Ca<sub>2</sub>InS<sub>4</sub> (P-1) / r²SCAN / conduction-band density-of-states effective mass 2.0 m0 / N<sub>C</sub> (300 K) 7.1e+19 cm⁻³ / energy separation between the two lowest conduction bands 0.02 eV / hole effective mass 7.6 m0 / density of states effective mass of holes 11 m0 / effective valence band density of states (300 K) 8.9e+20 cm⁻³
GdCmZr2O7 (Imma) / r²SCAN / conduction-band density-of-states effective mass 0.69 m0 / N<sub>C</sub> (300 K) 1.4e+19 cm⁻³ / energy difference from the first conduction band to the next with the same spin 0.78 eV / hole effective mass 8.4 m0 / density of states effective mass of holes 13 m0 / effective valence band density of states (300 K) 1.2e+21 cm⁻³
monoclinic Mg₃N₄Pu (P2/c) / r²SCAN / conduction-band density-of-states effective mass 3.1 m0 / N<sub>C</sub> (300 K) 1.4e+20 cm⁻³ / energy difference from the first conduction band to the next with the same spin 0.06 eV / hole effective mass 4.9 m0 / density of states effective mass of holes 6.6 m0 / effective valence band density of states (300 K) 4.2e+20 cm⁻³
Mg<sub>2</sub>GaO<sub>2</sub>(BO<sub>3</sub>) (Pbam) / r²SCAN / conduction-band density-of-states effective mass 0.40 m0 / N<sub>C</sub> (300 K) 6.4e+18 cm⁻³ / energy separation between the two lowest conduction bands 1.00 eV / hole effective mass 3.8 m0 / density of states effective mass of holes 6.5 m0 / effective valence band density of states (300 K) 4.1e+20 cm⁻³
AgMnBrCl<sub>6</sub> (C2) / r²SCAN+U+rVV10 / conduction-band density-of-states effective mass 7.7 m0 / N<sub>C</sub> (300 K) 5.4e+20 cm⁻³ / energy difference from the first conduction band to the next with the same spin 0.28 eV / hole effective mass 3.1 m0 / density of states effective mass of holes 4.6 m0 / effective valence band density of states (300 K) 2.5e+20 cm⁻³
ordered Rb<sub>0.4</sub>Na<sub>0.6</sub>H (C2/m) / r²SCAN / conduction-band density-of-states effective mass 0.62 m0 / N<sub>C</sub> (300 K) 1.2e+19 cm⁻³ / energy separation between the two lowest conduction bands 0.88 eV / hole effective mass 3.4 m0 / density of states effective mass of holes 6.2 m0 / effective valence band density of states (300 K) 3.9e+20 cm⁻³
C<sub>19</sub>H<sub>13</sub>BrOS (P-1) / r²SCAN+rVV10 / conduction-band density-of-states effective mass 4.4 m0 / N<sub>C</sub> (300 K) 2.3e+20 cm⁻³ / energy separation between the two lowest conduction bands 0.01 eV / hole effective mass 12 m0 / density of states effective mass of holes 6.3 m0 / effective valence band density of states (300 K) 4e+20 cm⁻³
SrVSeO<sub>6</sub> (P-31c) / r²SCAN / conduction-band density-of-states effective mass 11 m0 / N<sub>C</sub> (300 K) 9.1e+20 cm⁻³ / energy difference from the first conduction band to the next with the same spin 0.00 eV / hole effective mass 5.2 m0 / density of states effective mass of holes 8.1 m0 / effective valence band density of states (300 K) 5.8e+20 cm⁻³
RbTl3Np2Se6 (C2/m) / r²SCAN+rVV10 / conduction-band density-of-states effective mass 14 m0 / N<sub>C</sub> (300 K) 1.3e+21 cm⁻³ / energy difference from the first conduction band to the next with the same spin 0.00 eV / hole effective mass 1.3 m0 / density of states effective mass of holes 1.1 m0 / effective valence band density of states (300 K) 3e+19 cm⁻³
monoclinic O₈PbPuV₂ (C2/m) / r²SCAN / conduction-band density-of-states effective mass 16 m0 / N<sub>C</sub> (300 K) 1.7e+21 cm⁻³ / energy difference from the first conduction band to the next with the same spin 0.30 eV / E<sub>CBM</sub>(opposite spin) − E<sub>CBM</sub> 0.94 eV / hole effective mass 4.1 m0 / density of states effective mass of holes 7.6 m0
SrSnSe<sub>2</sub> (P2<sub>1</sub>/m) / r²SCAN+rVV10 / conduction-band density-of-states effective mass 0.84 m0 / N<sub>C</sub> (300 K) 1.9e+19 cm⁻³ / energy separation between the two lowest conduction bands 0.06 eV / hole effective mass 0.23 m0 / density of states effective mass of holes 0.58 m0 / effective valence band density of states (300 K) 1.1e+19 cm⁻³
C<sub>3</sub>H<sub>3</sub>O<sub>3</sub>N<sub>3</sub> (C2/c) / r²SCAN+rVV10 / conduction-band density-of-states effective mass 6.8 m0 / N<sub>C</sub> (300 K) 4.5e+20 cm⁻³ / energy separation between the two lowest conduction bands 0.00 eV / hole effective mass 5.2 m0 / density of states effective mass of holes 13 m0 / effective valence band density of states (300 K) 1.2e+21 cm⁻³
NaBi<sub>2</sub>IrO<sub>6</sub> (P2<sub>1</sub>/c) / r²SCAN / conduction-band density-of-states effective mass 3.3 m0 / N<sub>C</sub> (300 K) 1.5e+20 cm⁻³ / energy difference from the first conduction band to the next with the same spin 0.02 eV / hole effective mass 1.8 m0 / density of states effective mass of holes 3.9 m0 / effective valence band density of states (300 K) 1.9e+20 cm⁻³
monoclinic Ce₂PbRb₂S₆ (C2/m) / r²SCAN+rVV10 / conduction-band density-of-states effective mass 22 m0 / N<sub>C</sub> (300 K) 2.6e+21 cm⁻³ / energy separation between the two lowest conduction bands 0.00 eV / hole effective mass 4.4 m0 / density of states effective mass of holes 7.2 m0 / effective valence band density of states (300 K) 4.9e+20 cm⁻³
PbTi2O6 (C2/m) / r²SCAN / conduction-band density-of-states effective mass 0.77 m0 / N<sub>C</sub> (300 K) 1.7e+19 cm⁻³ / energy separation between the two lowest conduction bands 2.27 eV / hole effective mass 1.8 m0 / density of states effective mass of holes 6.6 m0 / effective valence band density of states (300 K) 4.2e+20 cm⁻³
Na4BaBr6 (Cmcm) / r²SCAN+rVV10 / conduction-band density-of-states effective mass 1.9 m0 / N<sub>C</sub> (300 K) 6.6e+19 cm⁻³ / energy separation between the two lowest conduction bands 0.00 eV / hole effective mass 3.0 m0 / density of states effective mass of holes 2.8 m0 / effective valence band density of states (300 K) 1.2e+20 cm⁻³
Zn2InGaO5 (P63/mmc) / r²SCAN / conduction-band density-of-states effective mass 0.23 m0 / N<sub>C</sub> (300 K) 2.8e+18 cm⁻³ / energy separation between the two lowest conduction bands 0.53 eV / hole effective mass 3.0 m0 / density of states effective mass of holes 6.2 m0 / effective valence band density of states (300 K) 3.8e+20 cm⁻³
Sr<sub>2</sub>(SeO<sub>4</sub>)F<sub>2</sub> (C2/c) / r²SCAN / conduction-band density-of-states effective mass 0.65 m0 / N<sub>C</sub> (300 K) 1.3e+19 cm⁻³ / energy separation between the two lowest conduction bands 1.18 eV / hole effective mass 3.1 m0 / density of states effective mass of holes 5.7 m0 / effective valence band density of states (300 K) 3.4e+20 cm⁻³
SrAg<sub>2</sub>P<sub>4</sub>O<sub>12</sub> (P4/nbm) / r²SCAN / conduction-band density-of-states effective mass 0.50 m0 / N<sub>C</sub> (300 K) 8.8e+18 cm⁻³ / energy separation between the two lowest conduction bands 1.34 eV / hole effective mass 3.2 m0 / density of states effective mass of holes 4.7 m0 / effective valence band density of states (300 K) 2.6e+20 cm⁻³
Fe2SeS3 (Pm) / r²SCAN / conduction-band density-of-states effective mass 2.7 m0 / N<sub>C</sub> (300 K) 1.1e+20 cm⁻³ / energy separation between the two lowest conduction bands 0.03 eV / hole effective mass 1.0 m0 / density of states effective mass of holes 1.6 m0 / effective valence band density of states (300 K) 5.1e+19 cm⁻³
ordered BaZr<sub>0.25</sub>Ti<sub>0.75</sub>O<sub>3</sub> (R-3m) / r²SCAN / conduction-band density-of-states effective mass 0.83 m0 / N<sub>C</sub> (300 K) 1.9e+19 cm⁻³ / energy separation between the two lowest conduction bands 0.28 eV / hole effective mass 3.4 m0 / density of states effective mass of holes 3.3 m0 / effective valence band density of states (300 K) 1.5e+20 cm⁻³
LiAg<sub>2</sub>MnCl<sub>6</sub> (P1) / r²SCAN+U / conduction-band density-of-states effective mass 6.0 m0 / N<sub>C</sub> (300 K) 3.7e+20 cm⁻³ / energy difference from the first conduction band to the next with the same spin 3.83 eV / E<sub>CBM</sub>(opposite spin) − E<sub>CBM</sub> 3.56 eV / hole effective mass 4.4 m0 / density of states effective mass of holes 6.1 m0
Cr<sub>2</sub>S<sub>3</sub> (P2<sub>1</sub>/m) / r²SCAN / conduction-band density-of-states effective mass 4.2 m0 / N<sub>C</sub> (300 K) 2.1e+20 cm⁻³ / energy difference from the first conduction band to the next with the same spin 0.03 eV / hole effective mass 1.4 m0 / density of states effective mass of holes 3.0 m0 / effective valence band density of states (300 K) 1.3e+20 cm⁻³
Cs2NaCoO4 (P21/m) / r²SCAN+U / conduction-band density-of-states effective mass 13 m0 / N<sub>C</sub> (300 K) 1.1e+21 cm⁻³ / energy separation between the two lowest conduction bands 0.00 eV / hole effective mass 6.1 m0 / density of states effective mass of holes 8.1 m0 / effective valence band density of states (300 K) 5.8e+20 cm⁻³